DFT results

## boron nitride [F-43m, cubic], carbon-vacancy pair (C_{N}–V_{B})
DFT-HSE06 results
remark: C_N–v_B(-3) may not be converged; C_N–v_B can rearrange into a lower defect
E(3-/2-) - E_VBM: 4.32 eV
E_CBM - E(3-/2-): 1.47 eV

## KIrF₅ (potassium iridium fluoride) [C2/c, monoclinic]
r²SCAN shifted to the HSE06 gap results
refractive index in the long-wavelength limit: 1.64
electronic dielectric constant: 2.68
refractive index at 589 nm: 1.68
static electronic birefringence: 0.017
optical anisotropy Δn (589 nm): 0.033
photon energy hν at the 1 per micron onset of direct absorption: 2.53 eV